Calculated properties

Calculations on hexagonal Ti3Rh3Ge2Si [P-62m] with r2SCAN yield a reflectance dip wavelength of 570 nm and a reflectivity at the dip wavelength of 50 %.
Calculations on BaGeSb [P-6m2] with r2SCAN+rVV10 yield a reflectance dip wavelength of 710 nm and a reflectivity at the dip wavelength of 32 %.
Calculations on tetragonal PrPdSb2 [P4/nmm] with r2SCAN+rVV10 yield a reflectance dip wavelength of 530 nm and a reflectivity at the dip wavelength of 41 %.
With r2SCAN, we obtain for Li2CdPb [F-43m] a reflectance dip wavelength of 670 nm and a reflectivity at the dip wavelength of 47 %.
With r2SCAN, we obtain for orthorhombic Y3Ni4Si4 [Immm] a reflectance dip wavelength of 420 nm and a reflectivity at the dip wavelength of 30 %.
With r2SCAN, we obtain for Ba3BiSb2O9 [P-3m1] a reflectance dip wavelength of 410 nm and a reflectivity at the dip wavelength of 8 %.
With r2SCAN, we obtain for tetragonal Sr2Ag4InGe3 [P-4m2] a reflectance dip wavelength of 460 nm and a reflectivity at the dip wavelength of 34 %.
With r2SCAN, we obtain for hexagonal Sc4InN3 [P63/mmc] a reflectance dip wavelength of 440 nm and a reflectivity at the dip wavelength of 26 %.
With r2SCAN, we obtain for orthorhombic Ti5Ru6As [Immm] a reflectance dip wavelength of 580 nm and a reflectivity at the dip wavelength of 56 %.
With r2SCAN, we obtain for tetragonal Y2Pd4Ga3Al [P-4m2] a reflectance dip wavelength of 420 nm and a reflectivity at the dip wavelength of 36 %.